Formula  Space group  Theory  Optical absorption edge at 1 μm⁻¹ (direct transitions only) [eV]  Theoretical absorption threshold measured from the band-gap energy [eV]  Optical absorption edge at 10 μm⁻¹ (direct transitions only) [eV]  589 nm absorption coefficient due to k-conserving transitions [per μm]  Limiting efficiency of a 0.5-micrometre-thick solar cell based on the direct absorption spectrum [%]
triclinic C$_{14}$H$_{10}$S$_{5}$  P$\bar{1}$, triclinic  r2SCAN+rVV10 shifted to the HSE06 gap  3.18  0.18  3.73  0.00  2.6
monoclinic LiGaW$_{2}$O$_{8}$  P2/c, monoclinic  r2SCAN shifted to the HSE06 gap  4.75  0.04  4.92  0.00  0.0
monoclinic CuMgCl$_{4}$  P2$_{1}$/c, monoclinic  r2SCAN+rVV10 shifted to the HSE06 gap  2.89  0.04  2.94  0.00  5.7
Ba4B8TeO19  Cc  r2SCAN shifted to the HSE06 gap  5.83  0.18  6.56  0.00  0.0
monoclinic CaNiTi$_{2}$O$_{6}$  C2/c, monoclinic  r2SCAN+U shifted to the HSE06 gap  4.46  0.13  5.16  0.00  0.0
K2NaYCl6  P21/c  r2SCAN+rVV10 shifted to the HSE06 gap  6.89  0.03  6.97  0.00  0.0
triclinic RbPH  P1, triclinic  r2SCAN+rVV10 shifted to the HSE06 gap  2.84  0.19  3.57  0.00  5.8
LiPbBrF2  Cmcm  r2SCAN shifted to the HSE06 gap  5.25  0.42  5.44  0.00  0.0
tetragonal CsPb$_{2}$Br$_{5}$  -  r2SCAN+rVV10 shifted to the HSE06 gap  4.19  0.32  4.38  0.00  0.0
Ca3(BO3)P  P63/mmc  r2SCAN shifted to the HSE06 gap  3.38  0.08  3.53  0.00  1.8
C16H15NO  P1  r2SCAN+rVV10 shifted to the HSE06 gap  4.70  0.05  5.01  0.00  0.0
orthorhombic CaGa$_{4}$O$_{7}$  Pmn2$_{1}$, orthorhombic  r2SCAN shifted to the HSE06 gap  4.55  0.08  5.23  0.00  0.0
trigonal Bi$_{3}$SCl$_{7}$  P3m1, trigonal  r2SCAN+rVV10 shifted to the HSE06 gap  3.67  0.33  4.15  0.00  0.6
K2MgNiF6  P4/mmm  r2SCAN+U shifted to the HSE06 gap  6.83  0.45  6.90  0.00  0.0
Ba5PbS6  C2/m  r2SCAN+rVV10 shifted to the HSE06 gap  3.38  0.31  3.97  0.00  1.8
monoclinic Cu$_{2}$Al$_{2}$SeS$_{3}$  C2, monoclinic  r2SCAN shifted to the HSE06 gap  3.08  0.22  4.04  0.00  4.2